Computed values

| Formula | Space group | Method | Result |
|---|---|---|---|
| Pt₅SnSb | P4/mmm, no. 123 | vdW-DF3-opt1 | mean density of states in a window of roughly ±0.2 eV centred on EF 0.444 states/eV per atom |
| Ir₂Pd₃ | R-3m, no. 166 | r²SCAN | calculated SOC-corrected band gap 0.00 eV |